When ZrNi₂Ge₃ (space group I4/mmm) is calculated with PET-OMat-S (machine-learned potential), the volume per atom is 16 Å³ per atom.
We ran PBEsol on ScAgCr2O8 (space group I-4m2) (at 7.5 GPa) and found that its volume per atom is 11 Å³ per atom.
We ran r2SCAN+U on Rb₃Mn₄F₁₂ (space group Im3̄m) and found that its D(E_F) is 0.15 per eV per atom.
We ran r2SCAN on Nb₂Rh₂GaBi (space group I4̄2d) and found that its n(Ga 4p) per atom summed over filled states is 2.3, its centroid of the occupied Ga 4p PDOS (E_VBM = 0) is -2.09 eV, its n(Bi 6s) per atom summed over filled states is 1.6, its centroid of the occupied Bi 6s PDOS (E_VBM = 0) is -11.76 eV, its n(Bi 6p) per atom summed over filled states is 3.4 and its centroid of the occupied Bi 6p PDOS (E_VBM = 0) is -3.47 eV.
When SrMnO₂I (space group Cmcm) (at 300 K) is calculated with r2SCAN+U, the v_median of heat carriers along the axis of largest κ is 3.4 km/s and the median phonon lifetime (heat-carrying modes, κ_max direction) is 2.2 ps.
When the GaSb/In₀.₃₇₅Ga₀.₆₂₅As₀.₃₁₂₅Sb₀.₆₈₇₅ heterojunction grown on GaSb(110) is calculated with HSE06 with spin–orbit coupling, the conduction-band offset (second layer minus the first layer) is -0.397 eV, the valence-band offset (first layer minus the second layer) is 0.116 eV, the calculated E_g(first layer) is 0.593 eV and the calculated E_g(second layer) is 0.312 eV.
We ran HSE06 on BePbCd₂S₄ (space group I4̄2m) and found that its highest Γ-point phonon frequency of the simulation cell is 482.7 cm^-1.
When C11H9Br3Cu2N2O2 (space group P-1) is calculated with r2SCAN+rVV10, the hole mass 3° off [101̄] is 14 m_0.